Task: estimate the r2SCAN's bands fitted to HSE06's (with spin-orbit coupling) result for olivine-type Mg₂GeSe₄.
Answer: SOC-included HSE06 gap of the input bands 2.30 eV

Task: estimate the r2SCAN's bands fitted to HSE06's (with spin-orbit coupling) result for half-Heusler HfPdSn (F4̄3m).
Answer: SOC-included HSE06 gap of the input bands 0.57 eV

Task: estimate the r2SCAN's bands fitted to HSE06's (with spin-orbit coupling) result for Ag₂Ga₂Se₃S (C2).
Answer: SOC-included HSE06 gap of the input bands 1.56 eV

Q: What does r2SCAN's bands fitted to HSE06's (with spin-orbit coupling) give for tetragonal TlInTe₂?
A: The SOC-included HSE06 gap of the input bands is 0.84 eV.

Q: What does r2SCAN's bands fitted to HSE06's (with spin-orbit coupling) give for Ba₂AgScO₄ (P4/mmm)?
A: The SOC-included HSE06 gap of the input bands is 3.16 eV.